[GGA-PBEsol] cubic WCo₇ (Fm3̄m): energy of formation = 0.06 eV per atom
[r2SCAN+D3(BJ)-ATM] Mo2S3Te (C2/m), sheet, 2 layers: surface ionization energy = 6.06 eV
[r2SCAN+U] orthorhombic CuNiPt₂O₆ (Cmmm): distance to the next valence band of its spin = 0.07 eV
[r2SCAN+rVV10 with HSE06 band edges] CaTe(100)/GaP(110) junction: valence offset (film less substrate) = 0.394 eV, conduction offset (film less substrate) = 0.205 eV